First-principles data

## Ca<sub>2</sub>LaRhPt<sub>2</sub>Pb<sub>3</sub> in Amm2
r2SCAN meta-GGA results
field gradient Vzz (Ca): 0.72 ×10²¹ V/m²
field gradient's asymmetry (Ca): 0.12
quadrupole coupling size (Ca): 0.708 MHz
highest NQR line (Ca): 0.151 MHz
field gradient Vzz (La): -2.89 ×10²¹ V/m²
field gradient's asymmetry (La): 0.84

## Ta<sub>3</sub>IrN in Cmcm
r2SCAN meta-GGA results
field gradient Vzz (N): 0.64 ×10²¹ V/m²
field gradient's asymmetry (N): 0.34
quadrupole coupling size (N): 0.318 MHz
highest NQR line (N): 0.265 MHz

## MnNi<sub>4</sub>Pt<sub>5</sub> in Pmmm
r2SCAN meta-GGA results
field gradient Vzz (Mn): -1.54 ×10²¹ V/m²
quadrupole coupling size (Mn): 12.3 MHz
highest NQR line (Mn): 3.67 MHz

## In<sub>2</sub>Sn<sub>2</sub>Bi in P-3m1
r2SCAN+rVV10 results
field gradient Vzz (Bi): -15.4 ×10²¹ V/m²
field gradient's asymmetry (Bi): 0.00
quadrupole coupling size (Bi): 157 MHz
highest NQR line (Bi): 26.2 MHz